First-principles data

When InPt3Sc2 (P-3m1) is calculated with DFT (r2SCAN), the shear modulus is 34.4 GPa, the Young's modulus is 95.8 GPa, the Poisson ratio is 0.40, the density is 12.4 g/cm³, the hydrostatic bulk modulus is 152 GPa and the universal anisotropy index is 3.5.

When TiSiO4 (titanium orthosilicate) (F-43m) is calculated with r2SCAN+rVV10, the shear modulus is 27 GPa and the Young's modulus is 76 GPa.